DFT results

[PBEsol] Na2LiBi3ZrS8 (C2/m, no. 12): conventional cell volume = 706.4 Å³, number of atoms in the cell = 30, volume per atom = 23.55 Å³
[r2SCAN] Cs2In3 (I4/mmm, no. 139): conventional cell volume = 814.6 Å³, number of formula units Z = 4
[PET-OMAD-S (machine-learned potential)] GeHfO3 (P21/m, no. 11): conventional cell volume = 132.1 Å³, number of atoms in the cell = 10
[r2SCAN] NiAs-type titanium arsenide (P63/mmc, no. 194): conventional cell volume = 70.62 Å³, number of formula units Z = 2
[r2SCAN+D3] YAg2 (I4/mmm): conventional cell volume (6 atoms) = 124.6 Å³, volume per atom = 20.77 Å³
[r2SCAN+U] Li2NiSnO4 (I-4m2): conventional cell volume (Z = 2) = 152.5 Å³
[HSE06] Mg4ZnSe5 (R3m, no. 160): conventional cell volume (hexagonal axes, 30 atoms) = 771.9 Å³
[r2SCAN] TbIrIn5 (P4/mmm): conventional cell volume = 160.3 Å³, number of formula units Z = 1, volume per atom = 22.90 Å³
[r2SCAN+rVV10] Ba3IrPt (R-3m, no. 166): conventional cell volume (hexagonal axes, Z = 6) = 1224 Å³, volume per atom = 40.80 Å³
[r2SCAN+U] YNiO3 (R-3c): conventional cell volume (hexagonal axes) = 314.7 Å³, number of formula units Z = 6
[r2SCAN] Cu6MgGe (Amm2): conventional cell volume = 604.3 Å³, number of formula units Z = 6
[PET-MAD-S 1.6 (machine-learned potential)] SnAs2S2Te2 (I-4m2, no. 119): conventional cell volume = 354.7 Å³, number of atoms in the cell = 14
[r2SCAN+rVV10] LaYbAs (I4/mmm): conventional cell volume = 321.1 Å³, number of formula units Z = 4
[TM] Mg2Y2HgAu3 (I4mm, no. 107): conventional cell volume (16 atoms) = 327.8 Å³
[HSE06] HfZr2Ru3 (P4/mmm, no. 123): conventional cell volume (Z = 1) = 102.3 Å³, volume per atom = 17.05 Å³
[r2SCAN] V3PN (Cmcm, no. 63): conventional cell volume (Z = 4) = 219.4 Å³
[r2SCAN] platinum (Pt) (I4/mmm, no. 139): conventional cell volume (2 atoms) = 30.96 Å³
[r2SCAN+D3(BJ)] ZnInGaTe2S2 (P1): conventional cell volume = 186.9 Å³, number of formula units Z = 1
[r2SCAN] Fe6GeSb3 (Cmcm): conventional cell volume (40 atoms) = 647.2 Å³
[rVV10] Sn3Ge (I-42d): conventional cell volume = 438.8 Å³, number of formula units Z = 4
[PET-OMat-S (machine-learned potential)] Mn5C2 (C2/c, no. 15): conventional cell volume = 254.2 Å³, number of formula units Z = 4
[r2SCAN] lanthanum sulfide iodide (LaSI) (Pbca, no. 61): conventional cell volume = 779.5 Å³, number of atoms in the cell = 24
[PBE] TaCoMo (P3m1): conventional cell volume = 45.53 Å³, number of atoms in the cell = 3
[PBEsol] NbVO5 (Cm, no. 8): conventional cell volume = 181.6 Å³, number of formula units Z = 2
[r2SCAN] TiCuSn (P63mc): conventional cell volume (6 atoms) = 100.7 Å³
[BEEF-vdW] WTi2S6 (P-6m2, no. 187): conventional cell volume (9 atoms) = 186.1 Å³, volume per atom = 20.68 Å³
[PBEsol] Hf2Ag (I4/mmm, no. 139): conventional cell volume = 119.0 Å³, number of formula units Z = 2
[r2SCAN+rVV10] TiNi2Pt2 (C2/m, no. 12): conventional cell volume = 132.3 Å³, number of formula units Z = 2
[PBEsol] Cs2Na2HfSe4 (C222, no. 21): conventional cell volume = 650.5 Å³, number of formula units Z = 2
[r2SCAN] FeAu (Pm-3m, no. 221) (remark: not the ground state): conventional cell volume (Z = 1) = 30.64 Å³
[PET-OMat-S (machine-learned potential)] Y3Ni2Zn (P4/mmm, no. 123): conventional cell volume = 122.7 Å³, number of formula units Z = 1, volume per atom = 20.44 Å³
[PBEsol] MgHg2Be2S5 (Imm2, no. 44): conventional cell volume (Z = 2) = 396.4 Å³